Calculated properties

Formula  Symmetry  Theory  Result
monoclinic GeBiTe2  No. 12  DFT-PBEsol  unit cell volume (Z = 8) 924.6 Å³; volume per atom 28.89 Å³
monoclinic V4MnO10  No. 12  PBE+U  unit cell volume 730.2 Å³; number of formula units Z 4
LaNaOS  P4/nmm  DFT-HSE06  unit cell volume 158.5 Å³; number of formula units Z 2
cubic Ni4InSb  No. 216  DFT-PBEsol  unit cell volume 327.2 Å³; number of atoms in the cell 24
monoclinic YAgTe2  No. 10  DFT-PBEsol  unit cell volume 238.3 Å³; number of atoms in the cell 8
monoclinic Cd2ZnSSe2  No. 8  MACE-MPA-0 (machine-learned potential)  unit cell volume (Z = 2) 318.9 Å³
rhombohedral MnBO3  No. 167  DFT-PBEsol  unit cell volume (hexagonal axes, 30 atoms) 265.7 Å³
monoclinic Ca2PdAlO6  No. 14  DFT-r2SCAN  unit cell volume 214.8 Å³; number of formula units Z 2; volume per atom 10.74 Å³
rock-salt LaTe  -  r2SCAN+rVV10  unit cell volume 269.8 Å³; number of formula units Z 4
half-Heusler YNiBi  F-43m  DFT-PBE  unit cell volume 272.5 Å³; number of atoms in the cell 12
rhombohedral Bi10Te3  No. 166  r2SCAN+rVV10  unit cell volume (hexagonal axes) 1382 Å³; number of formula units Z 3
hcp Ir  -  DFT-PBE  unit cell volume (2 atoms) 29.03 Å³; volume per atom 14.51 Å³
tetragonal Hf3ZrCN3  No. 123  DFT-HSE06  unit cell volume (Z = 1) 95.23 Å³; volume per atom 11.90 Å³
rhombohedral ordered CdS0.8Se0.2  No. 160  Stillinger-Weber (force field)  unit cell volume (hexagonal axes, 30 atoms) 761.6 Å³
tetragonal Al2CTe  No. 122  rMS-RPBEl  unit cell volume (Z = 4) 302.7 Å³; volume per atom 18.92 Å³
Pt4Ru5  I4/mmm  PET-OMat-S (machine-learned potential)  unit cell volume 262.5 Å³; number of atoms in the cell 18